First-principles data

When As2Te (P-3m1) is calculated with r2SCAN+rVV10, the plasmonic quality −ε1/ε2 at 633 nm is 0.11, the sunlight absorbed by an opaque piece is 31 %, the daylight through a 10 nm film is 7 %, the width of hyperbolic range is 0.00 eV and the mean interband ε2 from 800 to 2500 nm is 54.
When Zr10Al3Sb3 (P-62m) is calculated with DFT (r2SCAN), the colour CIELAB (L*) is 79, the colour CIELAB (a*) is -4, the colour CIELAB (b*) is 7 and the colour CIELAB (C*) is 8.